{"compound": "rock-salt gadolinium arsenide", "method": "vdW-DF3-opt2", "magnetic moment per formula unit [μB]": 6.99}
{"compound": "Mn3Al5", "space_group": "P4/mmm", "method": "r²SCAN", "magnetic moment per formula unit [μB]": 0.00}
{"compound": "MnCo4Ga3", "space_group": "R-3m", "method": "HSE03", "remark": "other calculations of this phase find no net moment", "magnetic moment per formula unit [μB]": 10.58}
{"compound": "Cu4HfTe4", "space_group": "I-42m", "method": "r²SCAN", "magnetic moment per formula unit [μB]": 0.00}
{"compound": "Cs3CuZn2F9", "space_group": "C2/m", "method": "r²SCAN+U", "magnetic moment per formula unit [μB]": 0.00}
{"compound": "Cu5GaO3S", "space_group": "P-3m1", "method": "r²SCAN+rVV10", "magnetic moment per formula unit [μB]": 0.00}
{"compound": "PNTe", "space_group": "P-1", "method": "r²SCAN+rVV10", "magnetic moment per formula unit [μB]": 0.00}
{"compound": "PdPt7", "space_group": "Fm-3m", "method": "r²SCAN", "remark": "the magnetic order is undecided", "magnetic moment per formula unit [μB]": 1.59}
{"compound": "HfGeBi", "space_group": "P4/nmm", "method": "r²SCAN", "magnetic moment per formula unit [μB]": 0.00}
{"compound": "ScHTe", "space_group": "P-6m2", "method": "r²SCAN", "magnetic moment per formula unit [μB]": 0.00}
{"compound": "Si2As2H7", "space_group": "P-1", "method": "r²SCAN", "magnetic moment per formula unit [μB]": 0.00}
{"compound": "BiMn2InO6", "space_group": "R3", "method": "r²SCAN", "magnetic moment per formula unit [μB]": 8.0}
{"compound": "Ge3Se4", "space_group": "C2/m", "method": "optB86b-vdW", "magnetic moment per formula unit [μB]": 0.00}
{"compound": "hexagonal perovskite cesium vanadium trichloride", "method": "PBEsol+SOC", "remark": "not the ground state", "magnetic moment per formula unit [μB]": 3.00}
{"compound": "Na2Mn4Cl11", "space_group": "C2/m", "method": "r²SCAN+U", "remark": "the magnetic order is undecided", "magnetic moment per formula unit [μB]": 19.00}
{"compound": "AgPuF6", "space_group": "P-31c", "method": "r²SCAN+U", "magnetic moment per formula unit [μB]": 3.00}